1. trigonal PoSe3 in P-3m1, trigonal: optB86b-vdW density 6.75 g/cm³